Simulation summary

With PET-OMat-S (machine-learned potential), we obtain for ZnMnS2 (P3m1) a volume of the conventional unit cell of 170.1 Å³ and a number of formula units Z of 2.
With r²SCAN+rVV10, we obtain for LiBiTe$_{2}$ (No. 166) a volume of the conventional unit cell (hexagonal axes) of 352.1 Å³ and a number of atoms in the cell of 12.
With optB88-vdW, we obtain for BaTaN$_{2}$ (No. 166) a volume of the conventional unit cell (hexagonal axes) of 178.5 Å³ and a number of atoms in the cell of 12.
Calculations on AuAlSnSe$_{4}$ (No. 1) with DFT-LDA yield a volume of the conventional unit cell of 513.7 Å³ and a number of atoms in the cell of 21.
Calculations on LiCuS (No. 129) with DFT (r2SCAN) yield a volume of the conventional unit cell of 86.28 Å³ and a number of atoms in the cell of 6.
Calculations on Ca2CrRh3 (R-3m) with DFT (PBEsol) yield a volume of the conventional unit cell (hexagonal axes) of 307.6 Å³ and a number of atoms in the cell of 18.
With MACE-MPA-0 (machine-learned potential), we obtain for ordered BeZnS$_{0.5}$Te$_{1.5}$ (No. 25) a volume of the conventional unit cell of 191.2 Å³, a number of atoms in the cell of 8 and a volume per atom of 23.90 Å³.
Calculations on Ti$_{2}$Ge (No. 194) with DFT (r2SCAN) yield a volume of the conventional unit cell (Z = 2) of 93.72 Å³ and a volume per atom of 15.62 Å³.
With PBEsol+D3(BJ), we obtain for ordered CaTe$_{0.75}$Se$_{0.25}$ (No. 221) a volume of the conventional unit cell of 229.3 Å³ and a number of atoms in the cell of 8.
With DFT (r2SCAN), we obtain for WMoRuCo (Pmm2) a volume of the conventional unit cell of 55.38 Å³ and a number of atoms in the cell of 4.
With DFT (PBEsol), we obtain for VHf$_{2}$NbO$_{8}$ (No. 82) a volume of the conventional unit cell of 254.2 Å³ and a number of atoms in the cell of 24.
With DFT (r2SCAN), we obtain for Co$_{15}$Ni$_{2}$Pb (No. 129) a volume of the conventional unit cell of 430.2 Å³, a number of atoms in the cell of 36 and a volume per atom of 11.95 Å³.
Calculations on B1 AgF with DFT (r2SCAN) yield a volume of the conventional unit cell (8 atoms) of 119.2 Å³.
Calculations on Ag2FeCuAs2O8 (P-4, no. 81) with PET-OMat-S (machine-learned potential) (remark: doubtful: it relaxed to a cell whose proportions differ from the given one's by over 8%) yield a volume of the conventional unit cell of 212.6 Å³ and a number of formula units Z of 1.
With hybrid DFT (HSE06), we obtain for Rb$_{2}$NiPdF$_{6}$ (No. 123) a volume of the conventional unit cell of 150.3 Å³ and a number of formula units Z of 1.
Calculations on NbWPt$_{6}$ (No. 123) with DFT (r2SCAN) yield a volume of the conventional unit cell of 124.3 Å³ and a number of formula units Z of 1.
Calculations on LiZn$_{2}$AlSe$_{4}$ (No. 82) with DFT (r2SCAN) yield a volume of the conventional unit cell (16 atoms) of 363.8 Å³.
Calculations on Li$_{2}$CaGeO$_{4}$ (No. 31) with DFT (PBE) yield a volume of the conventional unit cell of 193.4 Å³, a number of atoms in the cell of 16 and a volume per atom of 12.09 Å³.
Calculations on Ti$_{2}$N$_{2}$BrCl (No. 7) with r²SCAN+rVV10 yield a volume of the conventional unit cell of 265.1 Å³, a number of formula units Z of 2 and a volume per atom of 22.09 Å³.
With DFT (PBEsol), we obtain for ordered Hf$_{0.25}$Zr$_{0.75}$TiGe (No. 38) a volume of the conventional unit cell of 419.4 Å³ and a number of atoms in the cell of 24.
Calculations on BaO$_{2}$ (No. 225) with DFT (PBE) yield a volume of the conventional unit cell (Z = 4) of 240.2 Å³ and a volume per atom of 20.02 Å³.
Calculations on Pd5GaI2 (I4/mmm) with r²SCAN+rVV10 yield a volume of the conventional unit cell (Z = 2) of 326.7 Å³ and a volume per atom of 20.42 Å³.
With DFT (PBEsol), we obtain for ordered Sc$_{0.5}$In$_{0.5}$N (No. 141) a volume of the conventional unit cell (16 atoms) of 190.8 Å³.
With r²SCAN+rVV10, we obtain for Sn$_{3}$O$_{4}$ (No. 14) a volume of the conventional unit cell (Z = 2) of 226.0 Å³.
With PET-OMat-S (machine-learned potential), we obtain for Pd$_{5}$Mn$_{2}$Sb (No. 139) (remark: not the ground state) a volume of the conventional unit cell (16 atoms) of 253.5 Å³.
Calculations on InGa$_{4}$Al$_{2}$Sb$_{7}$ (No. 160) with MACE-MPA-0 (machine-learned potential) yield a volume of the conventional unit cell (hexagonal axes, Z = 3) of 1289 Å³.
Calculations on Zr$_{4}$RuN$_{4}$ (No. 87) with PET-OMAD-S (machine-learned potential) yield a volume of the conventional unit cell of 223.6 Å³ and a number of formula units Z of 2.
With DFT (r2SCAN), we obtain for La5Ge4 (Pnma) a volume of the conventional unit cell (36 atoms) of 1043 Å³.
Calculations on Al$_{4}$CO$_{4}$ (No. 36) with hybrid DFT (HSE06) yield a volume of the conventional unit cell of 446.0 Å³, a number of formula units Z of 4 and a volume per atom of 12.39 Å³.
With DFT (r2SCAN), we obtain for ZrFe$_{6}$Ge$_{6}$ (No. 191) (remark: not the ground state; doubtful) a volume of the conventional unit cell of 181.7 Å³, a number of atoms in the cell of 13 and a volume per atom of 13.97 Å³.
With DFT (r2SCAN), we obtain for Mg4VN4 (P-1) a volume of the conventional unit cell of 207.7 Å³, a number of atoms in the cell of 18 and a volume per atom of 11.54 Å³.
With LAK, we obtain for CsPbSb (P63mc) a volume of the conventional unit cell of 280.5 Å³, a number of formula units Z of 2 and a volume per atom of 46.75 Å³.